Computed values

triclinic Al₃Ca₃N₅ [#2] | derived from G0W0 from HSE06 | widening of HSE06's gap by G0W0: 0.71 eV